Computed values

* CO8Sn3 (C2): r2SCAN meta-GGA cell volume 293.9 Å³, number of formula units Z 2
* Pb2HfSnO6 (P4/mmm): DFT (PBE) cell volume 141.0 Å³, number of formula units Z 1, volume per atom 14.10 Å³
* HfMoSi (P3m1): DFT (PBE) cell volume 53.90 Å³, number of formula units Z 1, volume per atom 17.97 Å³
* ordered Mg0.6Hg0.4S0.2Te0.8 (R3m): DFT (PBEsol) cell volume (hexagonal axes) 947.6 Å³, number of atoms in the cell 30
* LaPd3As2 (C2/m): r2SCAN meta-GGA cell volume 671.8 Å³, number of atoms in the cell 36
* CoPdPt2 (R3m): r2SCAN meta-GGA cell volume (hexagonal axes, 12 atoms) 171.7 Å³
* InMn2Pd4Sn (R-3m): r2SCAN meta-GGA cell volume (hexagonal axes, 24 atoms) 390.2 Å³
* Mo2PtS10Sn2 (P-3m1): r²SCAN+rVV10 cell volume (Z = 1) 302.0 Å³
* Heusler Ni2MnSb (Fm-3m): SevenNet-0 (machine-learned potential) cell volume (16 atoms) 221.2 Å³
* Cu5Rh (P4/mmm): r²SCAN+rVV10 cell volume (Z = 1) 70.61 Å³
* theta-Al2O3: rigid-ion Morse (force field) cell volume 178.7 Å³, number of formula units Z 4
* O13Ti8 (R-3): r²SCANh cell volume (hexagonal axes, 63 atoms) 716.3 Å³
* InNiZr (P-62m): r2SCAN meta-GGA cell volume (9 atoms) 158.9 Å³
* Ca3SbCl3 (Pm-3m): DFT-LDA cell volume (7 atoms) 196.2 Å³, volume per atom 28.03 Å³
* Ge3In4O12 (P-1): r²SCAN+rVV10 cell volume (38 atoms) 427.5 Å³
* AgAuBaSr (F-43m): MS-PBEl cell volume (16 atoms) 503.2 Å³